Simulation summary

Compound; Space group; Theory; Strongest infrared line wavenumber [cm-1]; Intensity of the strongest IR band [km/mol]; Total intensity of the IR-active modes [km/mol]; ω_LO,max [cm-1]
Ca₂AgSbO₆; P2₁/m; DFT-r2SCAN; 612; 1016; 7240; 707
KBa₂P₅O₁₅; Pc; DFT-r2SCAN; 889; 1090; 14899; 1309
YSiF₇; P2₁; DFT-r2SCAN; 683; 641; 3594; 849
CdZnTe₂; I-42d; r2SCAN+rVV10 and r2SCAN; 174; 118; 520; 197
Na₃Eu(CO₃)₃; Ama2; r2SCAN and HSE06; 1459; 2361; 10927; 1582
Ag₂HgSiSe₂S₂; C2; DFT-r2SCAN; 444; 681; 2381; 524
ZnAlAsSe; R3m; DFT-r2SCAN; 366; 505; 1088; 393
Cd₂TeS; I-42d; r2SCAN+rVV10 and r2SCAN; 246; 374; 945; 288
fayalite (Fe₂SiO₄); -; r2SCAN+U and HSE06; 870; 803; 4351; 1020
Ta2FePdSn2; I-42d; DFT-r2SCAN; 278; 1368; 3997; 314
Sr₂ScGaS₅; Cmc2₁; DFT-r2SCAN; 233; 679; 3902; 408
LiSrAlF₆; P-31c; DFT-r2SCAN; 576; 689; 2608; 709